First-principles data

Ag₃Pt in C2/m; r²SCAN; states at Fermi level with spin-orbit coupling: 0.35 per eV per atom
HgCdTe₂ (100) [zincblende (110)] on a CuInS₂ (110) substrate; r2SCAN+rVV10 with HSE06 band edges; valence offset (film less substrate): 0.177 eV; conduction offset (film less substrate): -0.579 eV